We ran r2SCAN on Sc6RhSb2 (P-62m) and found that its G is 44.4 GPa, its Young's modulus is 113 GPa, its Poisson's ratio σ is 0.27, its density ρ is 5.09 g/cm3, its bulk modulus −V(∂P/∂V) is 80.6 GPa and its universal anisotropy is 0.15.